r²SCAN+D4 run on Si3H2(NH2)NCl6 (P1) finished: cell volume V = 319.6 Å³, number of formula units Z = 1
DFT-LDA run on Se (C2221) (remark: doubtful: it relaxed to a cell whose proportions differ from the given one's by over 8%) finished: cell volume V (8 atoms) = 196.5 Å³
GFN1-xTB (tight binding) run on SnSi (tin silicide) (Pmma) finished: cell volume V = 217.8 Å³, number of formula units Z = 4, volume per atom = 27.22 Å³
DFT (PBE) run on D022 HfAl3 (I4/mmm) finished: cell volume V (Z = 2) = 138.5 Å³